Simulation summary

Task: estimate the PET-OMat-S (machine-learned potential) result for BaAgAl2 [R-3m].
Answer: arithmetic mean of the Voigt and Reuss shear moduli 21.50 GPa, Hill-averaged Young's modulus 54.60 GPa, stiffness matrix element C11 89.39 GPa, stiffness matrix element C12 31.75 GPa, stiffness matrix element C13 17.19 GPa and stiffness matrix element C33 57.63 GPa

Task: estimate the PBEsol result for RbZnInCl6 [P312] (on the lattice of CsZnInCl6).
Answer: arithmetic mean of the Voigt and Reuss shear moduli 6.17 GPa, Hill-averaged Young's modulus 16.04 GPa, stiffness matrix element C11 33.03 GPa, stiffness matrix element C12 13.90 GPa and stiffness matrix element C13 5.96 GPa

Task: estimate the PET-MAD-S 1.6 (machine-learned potential) result for TiTa2W3 [P4/mmm].
Answer: arithmetic mean of the Voigt and Reuss shear moduli 46.00 GPa, Hill-averaged Young's modulus 127.9 GPa, stiffness matrix element C11 248.0 GPa, stiffness matrix element C12 167.6 GPa, stiffness matrix element C13 170.7 GPa and stiffness matrix element C33 237.6 GPa

Q: What does PET-OMat-S (machine-learned potential) give for BaTiV2O8 [P-3m1]?
A: The arithmetic mean of the Voigt and Reuss shear moduli is 30.19 GPa, the Hill-averaged Young's modulus is 78.61 GPa, the stiffness matrix element C11 is 136.0 GPa, the stiffness matrix element C12 is 69.48 GPa, the stiffness matrix element C13 is 34.10 GPa and the stiffness matrix element C33 is 82.51 GPa.

Q: What does SevenNet-0 (machine-learned potential) give for ordered Nb3Al0.5Ga0.5 [P-4m2]?
A: The arithmetic mean of the Voigt and Reuss shear moduli is 46.86 GPa, the Hill-averaged Young's modulus is 128.3 GPa, the stiffness matrix element C11 is 240.2 GPa, the stiffness matrix element C12 is 125.4 GPa, the stiffness matrix element C13 is 126.6 GPa and the stiffness matrix element C33 is 238.7 GPa.

Task: estimate the PET-OMat-S (machine-learned potential) result for elpasolite cesium sodium scandium chloride.
Answer: arithmetic mean of the Voigt and Reuss shear moduli 10.68 GPa, Hill-averaged Young's modulus 26.85 GPa, stiffness matrix element C11 33.52 GPa, stiffness matrix element C12 10.84 GPa, stiffness matrix element C44 10.27 GPa and Poisson's ratio ν_H in the Hill approximation 0.257

Q: What does SevenNet-l3i5 (machine-learned potential) give for RbHgNO3Cl2 [P63/mmc]?
A: The arithmetic mean of the Voigt and Reuss shear moduli is 4.41 GPa, the Hill-averaged Young's modulus is 12.01 GPa, the stiffness matrix element C11 is 24.00 GPa, the stiffness matrix element C12 is 14.20 GPa, the stiffness matrix element C13 is 9.67 GPa and the stiffness matrix element C33 is 18.46 GPa.

Task: estimate the MACE-MPA-0 (machine-learned potential) result for Sc2GeN [P63/mmc].
Answer: arithmetic mean of the Voigt and Reuss shear moduli 70.59 GPa, Hill-averaged Young's modulus 176.1 GPa, stiffness matrix element C11 198.2 GPa, stiffness matrix element C12 66.49 GPa, stiffness matrix element C13 73.56 GPa and stiffness matrix element C33 222.4 GPa

Task: estimate the PBEsol result for LiNbIrAl [F-43m].
Answer: arithmetic mean of the Voigt and Reuss shear moduli 98.86 GPa, Hill-averaged Young's modulus 250.8 GPa, stiffness matrix element C11 263.5 GPa, stiffness matrix element C12 139.2 GPa, stiffness matrix element C44 134.9 GPa and Poisson's ratio ν_H in the Hill approximation 0.269

Task: estimate the PET-OMat-S (machine-learned potential) result for Hf4AuIn3 [I4/mmm].
Answer: arithmetic mean of the Voigt and Reuss shear moduli 41.04 GPa, Hill-averaged Young's modulus 108.9 GPa, stiffness matrix element C11 139.2 GPa, stiffness matrix element C12 89.03 GPa, stiffness matrix element C13 83.55 GPa and stiffness matrix element C33 151.1 GPa

Task: estimate the MACE-MPA-0 (machine-learned potential) result for Cr4Ru [I4/m].
Answer: arithmetic mean of the Voigt and Reuss shear moduli 104.4 GPa, Hill-averaged Young's modulus 268.4 GPa, stiffness matrix element C11 345.1 GPa, stiffness matrix element C12 144.7 GPa, stiffness matrix element C13 132.8 GPa and stiffness matrix element C33 364.1 GPa

Q: What does SG4 give for ScB3N4 [P-43m]?
A: The arithmetic mean of the Voigt and Reuss shear moduli is 67.25 GPa, the Hill-averaged Young's modulus is 186.5 GPa, the stiffness matrix element C11 is 402.1 GPa, the stiffness matrix element C12 is 211.5 GPa and the stiffness matrix element C44 is 53.10 GPa.

Task: estimate the MACE-MPA-0 (machine-learned potential) result for ordered Zr2In0.5Al0.5 [P-6m2].
Answer: arithmetic mean of the Voigt and Reuss shear moduli 49.88 GPa, Hill-averaged Young's modulus 128.8 GPa, stiffness matrix element C11 164.8 GPa, stiffness matrix element C12 84.82 GPa, stiffness matrix element C13 54.42 GPa and stiffness matrix element C33 206.9 GPa

Q: What does LDA+U give for Ca2ZnO3 [Immm]?
A: The arithmetic mean of the Voigt and Reuss shear moduli is 65.60 GPa, the Hill-averaged Young's modulus is 170.9 GPa, the Poisson's ratio ν_H in the Hill approximation is 0.303, the v_L (polycrystal) is 7.136 km s⁻¹ and the polycrystalline transverse sound velocity is 3.795 km s⁻¹.

Task: estimate the PBEsol result for KAlSbH [R3m].
Answer: arithmetic mean of the Voigt and Reuss shear moduli 16.15 GPa, Hill-averaged Young's modulus 40.55 GPa, stiffness matrix element C11 66.10 GPa, stiffness matrix element C12 23.36 GPa and stiffness matrix element C13 9.45 GPa

Q: What does PET-MAD-S 1.6 (machine-learned potential) give for Mg5ZnS2Se2Te2 [P1]?
A: The arithmetic mean of the Voigt and Reuss shear moduli is 18.93 GPa, the Hill-averaged Young's modulus is 50.18 GPa, the highest Gamma-point phonon wavenumber of the calculated cell is 337.3 1/cm, the energy of mixing ΔE_mix (reference states: Zn3SSeTe and Mg3SSeTe, both in space group Cm) is 14.46 meV atom⁻¹, the Poisson's ratio ν_H in the Hill approximation is 0.326 and the v_L (polycrystal) is 4.596 km s⁻¹.

Task: estimate the AM05 result for CaY2O4 [Fd-3m].
Answer: arithmetic mean of the Voigt and Reuss shear moduli 46.71 GPa, Hill-averaged Young's modulus 123.1 GPa, stiffness matrix element C11 155.4 GPa, stiffness matrix element C12 91.43 GPa and stiffness matrix element C44 60.18 GPa

Task: estimate the PET-OMat-S (machine-learned potential) result for BeSiSb2 [Amm2].
Answer: arithmetic mean of the Voigt and Reuss shear moduli 33.14 GPa, Hill-averaged Young's modulus 83.08 GPa, Poisson's ratio ν_H in the Hill approximation 0.253, v_L (polycrystal) 4.649 km s⁻¹, polycrystalline transverse sound velocity 2.672 km s⁻¹ and Debye temperature from elastic constants 301.8 K

Task: estimate the EAM (force field) result for AuAg4Al [Cmmm] (remark: doubtful: it relaxed to a cell whose proportions differ from the given one's by over 8%).
Answer: arithmetic mean of the Voigt and Reuss shear moduli 32.05 GPa, Hill-averaged Young's modulus 87.32 GPa, Poisson's ratio ν_H in the Hill approximation 0.362, v_L (polycrystal) 3.709 km s⁻¹, polycrystalline transverse sound velocity 1.724 km s⁻¹ and Debye temperature from elastic constants 225.6 K

Q: What does PET-OMAD-S (machine-learned potential) give for RbCdAsBr3Cl3 [P1]?
A: The arithmetic mean of the Voigt and Reuss shear moduli is 5.16 GPa, the Hill-averaged Young's modulus is 13.79 GPa, the Poisson's ratio ν_H in the Hill approximation is 0.335, the v_L (polycrystal) is 2.453 km s⁻¹, the polycrystalline transverse sound velocity is 1.221 km s⁻¹ and the Debye temperature from elastic constants is 127.2 K.

Task: estimate the BEEF-vdW result for Sn2NiF6 [P-3].
Answer: arithmetic mean of the Voigt and Reuss shear moduli 14.53 GPa, Hill-averaged Young's modulus 35.87 GPa, stiffness matrix element C11 70.02 GPa, stiffness matrix element C12 23.00 GPa, stiffness matrix element C13 6.52 GPa and stiffness matrix element C33 24.14 GPa